Simulation summary

| formula | symmetry | theory | volume [Å³ per atom] |
|---|---|---|---|
| La2TiVO6 | P21/c | r²SCAN | 12 |